MgRuAs in P4/nmm, No. 129 by rMS-RPBEl → unit cell volume (Z = 2) 103.4 Å³
Sr2Cu3O4Br2 in I4/mmm, No. 139 by PW91 (remark: doubtful) → unit-cell volume 414.5 Å³, number of formula units Z 2, volume per atom 18.84 Å³
ZrSn3Se2S6 in C2/m, No. 12 by DFT-LDA → cell volume (Z = 2) 533.0 Å³
Pt2Ni5Al7 in P2/m by SevenNet-l3i5 (machine-learned potential) → cell volume V (14 atoms) 180.0 Å³
Ti7Rh9 in Cmm2, No. 35 by r2SCAN meta-GGA → unit-cell volume 468.2 Å³, number of atoms in the cell 32
Cd4MgHgSe4Te2 in Pmm2, No. 25 by DFT (PBEsol) → cell volume V 358.7 Å³, number of formula units Z 1
Pb3ZnSTeSe2 in Amm2 by HSE06 hybrid DFT → unit-cell volume 483.8 Å³, number of atoms in the cell 16
NaAgF2 in Pmma, No. 51 by vdW-DF3-opt2 → volume of the unit cell (8 atoms) 112.6 Å³